## intermetallic NiAg2Cu5 (No. 47)
DFT (LDA) results
density of states N(E) averaged over approximately EF ± 0.4 eV: 0.441 states/eV per atom

## barium copper oxide (Ba3Cu26O16) (No. 155)
r²SCAN+U results
formation energy per atom: -0.86 eV/atom

## lanthanum nickel palladium phosphide (LaNiPdP2) (No. 129)
DFT-r2SCAN results
optical absorption per unit volume of a small spherical particle in water between 400 and 700 nm: 16 μm²/μm³
optical absorption per unit volume of a small spherical particle in water between 700 and 1350 nm: 7.4 μm²/μm³

## sodium lanthanum copper arsenide (NaLaCu2As2) (No. 164)
DFT-r2SCAN results
V/N: 20.6 Å³/atom